Computed values

Q: What does DFT-HSE06 give for NaLuGeO₄ (Pnma)?
A: The unit-cell volume is 376.9 Å³ and the number of atoms in the cell is 28.

Task: estimate the DFT-PBEsol result for Nb₄NiCu₃ (Pmm2).
Answer: unit-cell volume 116.9 Å³ and number of atoms in the cell 8

Q: What does DFT-r2SCAN give for Cu₂HgGeSTe₂Se (Cm)?
A: The unit-cell volume is 400.4 Å³, the number of atoms in the cell is 16 and the volume per atom is 25.03 Å³.

Task: estimate the SCAN+rVV10 result for NaH2I (P21/m).
Answer: unit-cell volume (8 atoms) 185.4 Å³

Q: What does PET-OMat-S (machine-learned potential) give for TiSnO₄ (Cmmm)?
A: The unit-cell volume is 140.0 Å³ and the number of atoms in the cell is 12.

Task: estimate the DFT-r2SCAN result for VPd₃ (I4/mmm).
Answer: unit-cell volume 233.1 Å³ and number of atoms in the cell 16

Task: estimate the DFT-r2SCAN result for GaInO₃ (R32).
Answer: unit-cell volume (hexagonal axes, Z = 6) 336.5 Å³

Q: What does DFT-PBEsol give for wurtzite GaN?
A: The unit-cell volume is 45.49 Å³ and the number of formula units Z is 2.

Task: estimate the DFT-r2SCAN result for ScAlGeH (P4/nmm).
Answer: unit-cell volume 111.6 Å³, number of formula units Z 2 and volume per atom 13.95 Å³

Task: estimate the r2SCAN+D4 result for monoclinic CuF₂ (P2₁/c).
Answer: unit-cell volume 68.22 Å³, number of atoms in the cell 6 and volume per atom 11.37 Å³

Task: estimate the DFT-r2SCAN result for V2WCN2 (P3m1).
Answer: unit-cell volume (6 atoms) 55.44 Å³ and volume per atom 9.239 Å³

Task: estimate the r2SCAN+rVV10 result for CsAgYCl₅ (C2/c).
Answer: unit-cell volume (Z = 4) 995.8 Å³ and volume per atom 31.12 Å³

Q: What does DFT-r2SCAN give for MnCoIr₂ (P4/mmm)?
A: The unit-cell volume (Z = 1) is 53.20 Å³.

Q: What does DFT-HSE06 give for SrPdBr₆ (R-3)?
A: The unit-cell volume (hexagonal axes, Z = 3) is 750.6 Å³.

Q: What does PBEsol+D3(BJ) give for Mg₈SeSTe₆ (Pm)?
A: The unit-cell volume (16 atoms) is 481.4 Å³.

Q: What does PET-MAD-S 1.6 (machine-learned potential) give for Li8TeO3 (Pm-3m)?
A: The unit-cell volume (Z = 1) is 137.8 Å³.